Calculated properties

DFT-r2SCAN run on Mg3MoN4 (space group Pmn21) finished: conventional cell volume (16 atoms) = 204.5 Å³, volume per atom = 12.78 Å³
DFT-r2SCAN run on Zr2Ga3 (space group Fdd2) finished: unit cell volume (40 atoms) = 717.6 Å³
rev-vdW-DF2 run on CdSn2Se3 (space group I4/mmm) finished: unit cell volume = 312.9 Å³, number of formula units Z = 2
DFT-PBEsol run on TaNbP2 (space group Pc) finished: cell volume V = 124.0 Å³, number of formula units Z = 2
r²SCAN+rVV10 run on BiOBr (space group Pnma) finished: unit cell volume (Z = 4) = 260.6 Å³
DFT-HSE06 run on FrPdH (space group Cmcm) finished: cell volume V (Z = 4) = 341.0 Å³
DFT-r2SCAN run on CsRbLi2Sn2S4 (space group Cm) finished: unit cell volume = 568.9 Å³, number of formula units Z = 2
DFT-PBE run on Zr3O (space group R-3c) finished: conventional cell volume (hexagonal axes) = 433.7 Å³, number of formula units Z = 6, volume per atom = 18.07 Å³
DFT-r2SCAN run on MnMoF6 (space group P63/mmc) finished: volume of the unit cell = 218.2 Å³, number of formula units Z = 2, volume per atom = 13.64 Å³
DFT-r2SCAN run on LiMgBO3 (space group C2/c) finished: unit-cell volume (Z = 8) = 453.6 Å³
DFT-r2SCAN run on NiCoO2 (space group C2/m) finished: unit cell volume = 153.4 Å³, number of atoms in the cell = 16
SevenNet-l3i5 (machine-learned potential) run on MgZnO2 (space group Imma) finished: volume of the conventional unit cell (32 atoms) = 317.8 Å³